Calculated properties

RbCd2BO3Br2 in R32
functional: r²SCAN
remark: doubtful: two programs disagree under PBEsol
birefringence (n_e − n_o): 0.037